DFT results

## Y(SeO3)F in P2_1/m, point defect C(O), Wyckoff 2e, x = 0.08, y = 0.25, z = 0.48
r2SCAN with HSE06 band edges results
remark: further charges may be stable
(+/0) defect level above the top of the valence band: 1.21 eV
(+/0) defect level below the bottom of the conduction band: 4.29 eV
(0/2-) defect level above the top of the valence band: 3.32 eV
(0/2-) defect level below the bottom of the conduction band: 2.18 eV

## ordered Ba0.5Ca2.5Ag in Immm
DFT-r2SCAN results
energy above hull (E_hull): 71 meV atom⁻¹
E_coh per atom: 2.38 eV/atom
mass density: 3.05 g/cm³

## copper antimony ditelluride (CuSbTe2) in Pnma, temperature: 600, bands: hse06, carriers: holes, doping: 19
AMSET without the carriers' screening of phonons (r2SCAN's bands fitted to HSE06's, with spin-orbit coupling) results
AMSET thermopower at 600 K for 10¹⁹ cm⁻³ hole doping: 424 uV/K
peak thermoelectric power factor (PF) for holes calculated with AMSET at 600 K: 14.5 μW/(cm K²)
doping-optimised p-type AMSET power factor along the most favourable axis at 600 K: 28.8 μW/(cm K²)
AMSET peak σS² along the most favorable axis divided by σS² along the least favorable axis at equal p-type doping and 600 K: 6.8
p-type zT_max at 600 K for an assumed κ_lat: 0.58

## Sr2BN2F in Pnma, Sr vacancy, site 4c at 0.18 0.25 0.52
r2SCAN with HSE06 band edges results
remark: further charges may be stable
ZPL position for electron capture by a center of charge -1: 2.48 eV
lattice relaxation energy for electron capture by the -1 charge state: 0.70 eV
mean phonon energy of the q → q − 1 electron-capture transition with q = -1: 51 meV
Huang–Rhys factor (lower bound) for electron capture in the -1 charge state: 13.8
classical electron capture barrier ΔEb (initial charge -1): 1.13 eV
emission peak energy for radiative electron capture in charge state -1: 1.78 eV

## K2PbNiF6 in Pmmn
r2SCAN+U results
volume per atom: 16.8 Å^3/atom

## Ho2ReB6 in Pbam
DFT-r2SCAN results
Ho-5d N(EF) per eV per Ho atom: 0.15
Re-5d N(EF) per eV per Re atom: 0.80
B-2p N(EF) per eV per B atom: 0.083

## Zr2Sc2Co3Ga in P4mm, 2 + 2 superlattice
DFT-PBEsol results
volume per atom: 15.9 Å^3/atom

## C2H6Cl5SeTa in Cmc21
rVV10 results
ΔEf: -0.74 eV/atom

## cubic perovskite TlNiF3 in Pm-3m, +2% biaxial strain in the (110) plane
DFT-r2SCAN results
volume per atom: 13.9 Å^3/atom

## RuMo3CN in Imm2, lattice parameters set to TiMo3CN values
DFT-r2SCAN results
DOS within ~0.2 eV of EF: 0.527 states/eV per atom
intraband plasma frequency ωp (isotropic average): 3.441 eV
orientationally averaged ρλ figure of merit: 15.10 10⁻¹⁶ Ω m²

## AgAlSnS4 in I-4
DFT-r2SCAN results
NN Al–S separation: 2.26 Å
NN Sn–S separation: 2.42 Å
NN Ag–S separation: 2.56 Å

## Na2CoGaO4 in R-3m
r2SCAN+U results
computed minimum direct band gap: 3.04 eV